{"formula": "Ag2SeO3", "sg": "P21/c", "case": "Cd on Ag's site, site 4e at 0.23 0.08 0.13, in equilibrium with the phases into which the crystal would decompose", "xc": "r²SCAN with HSE06 band edges", "formation energy (charge +1, Fermi level at VBM) [eV]": -0.93, "formation energy (charge 0, Fermi level at VBM) [eV]": 2.20, "formation energy (charge -1, Fermi level at VBM) [eV]": 4.67}
{"formula": "α-BaZn2As2", "sg": "Pnma", "case": "Zn on Ba's site, in the growth that favours it most", "xc": "r²SCAN with HSE06 band edges", "formation energy (charge 0, Fermi level at VBM) [eV]": 1.16, "formation energy (charge -1, Fermi level at VBM) [eV]": 1.75, "formation energy (charge -2, Fermi level at VBM) [eV]": 1.76}
{"formula": "tetragonal cesium rubidium cadmium hydride CsRb₂CdH₅", "sg": "I4/mcm, No. 140", "case": "chromium dopant on a cadmium site, equilibrated with the crystal's decomposition phases", "xc": "r²SCAN with HSE06 band edges", "formation energy (charge +2, Fermi level at VBM) [eV]": 1.61, "formation energy (charge +1, Fermi level at VBM) [eV]": 0.80, "formation energy (charge 0, Fermi level at VBM) [eV]": 1.26, "formation energy (charge -1, Fermi level at VBM) [eV]": 3.75}
{"formula": "monoclinic BiCdS₂Br", "sg": "C2/m, No. 12", "case": "vacant sulfur site, Wyckoff position 4i (0.36, 0, 0.95), at the chemical potential limit that most favours the defect", "xc": "r²SCAN with HSE06 band edges", "remark": "further charges may be stable", "formation energy (charge +2, Fermi level at VBM) [eV]": -1.78, "formation energy (charge +1, Fermi level at VBM) [eV]": -0.06, "formation energy (charge 0, Fermi level at VBM) [eV]": 1.48}
{"formula": "spinel CdSc₂Se₄", "case": "cobalt dopant on a scandium site, in the growth environment that most promotes this defect", "xc": "r²SCAN+rVV10 with HSE06 band edges", "formation energy (charge 0, Fermi level at VBM) [eV]": 0.98, "formation energy (charge -1, Fermi level at VBM) [eV]": 1.77}
{"formula": "GaAlN2", "sg": "Pmc21", "case": "interstitial H, in the growth that favours it most", "xc": "r²SCAN with HSE06 band edges", "formation energy (charge +1, Fermi level at VBM) [eV]": -0.06, "formation energy (charge -1, Fermi level at VBM) [eV]": 6.04}
{"formula": "Tl3BS3", "sg": "P21/m", "case": "interstitial Tl, in the growth that favours it most", "xc": "r²SCAN with HSE06 band edges", "remark": "From another starting structure this defect rearranged the whole cell, so a lower form exists, its energies are upper limits, and its levels may be wrong", "formation energy (charge +1, Fermi level at VBM) [eV]": 0.15, "formation energy (charge 0, Fermi level at VBM) [eV]": 1.65}
{"formula": "cubic BaF2", "sg": "Fm-3m", "case": "interstitial Li, in the growth that favours it most", "xc": "r²SCAN with HSE06 band edges", "remark": "further charges may be stable", "formation energy (charge +1, Fermi level at VBM) [eV]": -5.65, "formation energy (charge 0, Fermi level at VBM) [eV]": 2.08}
{"formula": "Te2SO7", "sg": "Pmn21", "case": "interstitial Li, in the growth that favours it most", "xc": "r²SCAN+rVV10 with HSE06 band edges", "remark": "further charges may be stable; The perfect crystal gains by a distortion that a defect or a carrier set off in another calculation, so it is probably unstable at 0 K, and these numbers are for the undistorted form", "formation energy (charge +1, Fermi level at VBM) [eV]": -1.51}
{"formula": "orthorhombic magnesium palladium platinum oxide MgPdPt₂O₆", "sg": "Cmmm, No. 65", "case": "aluminum dopant on a magnesium site, equilibrated with the crystal's decomposition phases", "xc": "r²SCAN with HSE06 band edges", "remark": "further charges may be stable", "formation energy (charge +1, Fermi level at VBM) [eV]": 1.14}
{"formula": "orthorhombic Na₂LuMoO₄(PO₄)", "sg": "Ibca, No. 73", "case": "nitrogen dopant on an oxygen site, 16f site at (0.04, 0.13, 0.77), most favorable growth conditions for the defect", "xc": "r²SCAN with HSE06 band edges", "remark": "further charges may be stable", "formation energy (charge +3, Fermi level at VBM) [eV]": -2.49, "formation energy (charge 0, Fermi level at VBM) [eV]": 2.93, "formation energy (charge -1, Fermi level at VBM) [eV]": 5.53}
{"formula": "chalcopyrite CuAlS₂", "case": "sulfur-on-aluminum antisite defect, in the growth environment that most promotes this defect", "xc": "r²SCAN with HSE06 band edges", "formation energy (charge -3, Fermi level at VBM) [eV]": 7.86}
{"formula": "monoclinic rubidium sodium aluminum fluoride Rb₂NaAl₆F₂₁", "sg": "C2, No. 5", "case": "barium dopant on a rubidium site, in the growth environment that most promotes this defect", "xc": "r²SCAN with HSE06 band edges", "remark": "further charges may be stable; By its imaginary polar vibration the perfect crystal would distort at 0 K, and these numbers are for the undistorted form", "formation energy (charge +1, Fermi level at VBM) [eV]": -6.37, "formation energy (charge 0, Fermi level at VBM) [eV]": 1.94}
{"formula": "orthorhombic CaP₄O₁₁", "sg": "Cmce, No. 64", "case": "nitrogen dopant on an oxygen site, 16g site at (0.1, 0.01, 0.27), under growth conditions most favorable to the defect", "xc": "r²SCAN with HSE06 band edges", "formation energy (charge 0, Fermi level at VBM) [eV]": 2.26, "formation energy (charge -1, Fermi level at VBM) [eV]": 4.82}
{"formula": "Suzuki phase Na₆CdCl₈", "case": "vacant cadmium site, in the growth environment that most promotes this defect", "xc": "r²SCAN with HSE06 band edges", "formation energy (charge +2, Fermi level at VBM) [eV]": 3.33, "formation energy (charge +1, Fermi level at VBM) [eV]": 3.24, "formation energy (charge -1, Fermi level at VBM) [eV]": 4.82, "formation energy (charge -2, Fermi level at VBM) [eV]": 7.67}
{"formula": "fluoborite (Mg₃(BO₃)F₃)", "case": "aluminum dopant on a magnesium site, in the growth environment that most promotes this defect", "xc": "r²SCAN with HSE06 band edges", "formation energy (charge +1, Fermi level at VBM) [eV]": -3.93}
{"formula": "triclinic Pb₂B₂O₅", "sg": "P1, No. 1", "case": "nickel dopant on a lead site, Wyckoff site 1a, (x, y, z) = (0.75, 0.49, 0.17), atomic chemical potentials minimizing the defect formation energy", "xc": "r²SCAN with HSE06 band edges", "formation energy (charge +4, Fermi level at VBM) [eV]": 0.41, "formation energy (charge +2, Fermi level at VBM) [eV]": 0.57, "formation energy (charge +1, Fermi level at VBM) [eV]": 0.37, "formation energy (charge 0, Fermi level at VBM) [eV]": 1.00, "formation energy (charge -1, Fermi level at VBM) [eV]": 4.01, "formation energy (charge -2, Fermi level at VBM) [eV]": 8.08}
{"formula": "wurtzite AlN", "sg": "P6₃mc, No. 186", "case": "palladium dopant on an aluminum site, in the growth environment that most promotes this defect", "xc": "r²SCAN with HSE06 band edges", "formation energy (charge -3, Fermi level at VBM) [eV]": 16.36}
{"formula": "orthorhombic rubidium mercury sulfide Rb₂Hg₃S₄", "sg": "Ibam, No. 72", "case": "barium dopant on a rubidium site, in the growth environment that most promotes this defect", "xc": "r²SCAN+rVV10 with HSE06 band edges", "formation energy (charge +1, Fermi level at VBM) [eV]": -0.94, "formation energy (charge -1, Fermi level at VBM) [eV]": 3.63}
{"formula": "orthorhombic zirconium oxide ZrO₂", "sg": "Pca2₁, No. 29", "case": "sulfur dopant on an oxygen site, Wyckoff site 4a, (x, y, z) = (0.13, 0.43, 0.36), atomic chemical potentials minimizing the defect formation energy", "xc": "r²SCAN with HSE06 band edges", "formation energy (charge +4, Fermi level at VBM) [eV]": -4.38, "formation energy (charge +3, Fermi level at VBM) [eV]": -2.15, "formation energy (charge +2, Fermi level at VBM) [eV]": -1.53, "formation energy (charge +1, Fermi level at VBM) [eV]": 0.66, "formation energy (charge -1, Fermi level at VBM) [eV]": 7.64}
{"formula": "tetragonal zinc indium tin phosphide ZnIn₂SnP₄", "sg": "I4̄2m, No. 121", "case": "lithium dopant on a zinc site, in the growth environment that most promotes this defect", "xc": "r²SCAN with HSE06 band edges", "formation energy (charge 0, Fermi level at VBM) [eV]": 1.20, "formation energy (charge -1, Fermi level at VBM) [eV]": 1.24}
{"formula": "tetragonal lanthanum palladium oxide La₂Pd₂O₅", "sg": "P4₂/m, No. 84", "case": "carbon dopant on an oxygen site, Wyckoff site 8k, x = 0.2, y = 0.59, z = 0.24, growth conditions minimizing the defect formation energy", "xc": "r²SCAN with HSE06 band edges", "formation energy (charge +2, Fermi level at VBM) [eV]": 4.98, "formation energy (charge +1, Fermi level at VBM) [eV]": 6.17, "formation energy (charge 0, Fermi level at VBM) [eV]": 7.10, "formation energy (charge -1, Fermi level at VBM) [eV]": 9.12, "formation energy (charge -2, Fermi level at VBM) [eV]": 12.89}
{"formula": "InGa3N4", "sg": "Cm", "case": "interstitial H, in the growth that favours it most", "xc": "r²SCAN with HSE06 band edges", "formation energy (charge +1, Fermi level at VBM) [eV]": -0.05, "formation energy (charge 0, Fermi level at VBM) [eV]": 2.11, "formation energy (charge -1, Fermi level at VBM) [eV]": 4.82}
{"formula": "tetragonal CaMg₃SiN₄", "sg": "I4₁/a, No. 88", "case": "interstitial hydrogen atom, in the growth environment that most promotes this defect", "xc": "r²SCAN with HSE06 band edges", "formation energy (charge +1, Fermi level at VBM) [eV]": -0.89, "formation energy (charge -1, Fermi level at VBM) [eV]": 3.63}